Calculated properties

[GGA-PBE] Fe2CsP2 (#139): cell volume V (10 atoms) = 207.9 Å³
[MACE-MPA-0 (machine-learned potential)] GaMnPd2 (#225): unit cell volume (Z = 4) = 239.3 Å³
[LDA] CdNaCsSe2 (#119): conventional cell volume (10 atoms) = 280.0 Å³
[Stillinger-Weber (force field)] wurtzite CdS: unit cell volume (4 atoms) = 99.33 Å³
[r²SCAN] PdCsO6Br (#149): cell volume V (9 atoms) = 148.1 Å³
[BLYP] K2Pb2Se3 (C2/m): unit-cell volume = 573.0 Å³, number of formula units Z = 2, volume per atom = 40.93 Å³
[GGA-PBEsol] CdCs2ClI3 (#71): unit cell volume = 589.4 Å³, number of formula units Z = 2
[LDA] In2GaAl3N6 (P3m1): volume of the conventional unit cell = 116.2 Å³, number of atoms in the cell = 12, volume per atom = 9.680 Å³
[LDA] Bi2AlBaLi (#119): cell volume V = 282.1 Å³, number of formula units Z = 2, volume per atom = 28.21 Å³
[r²SCAN+rVV10] Ta2K4S11 (#2): conventional cell volume = 886.0 Å³, number of atoms in the cell = 34, volume per atom = 26.06 Å³
[HSE] Ga5AlCo4Pt2 (#139): volume of the unit cell = 300.3 Å³, number of atoms in the cell = 24, volume per atom = 12.51 Å³
[r²SCAN] anti-Ruddlesden–Popper Ca4As2O (I4/mmm): volume of the unit cell (Z = 2) = 318.5 Å³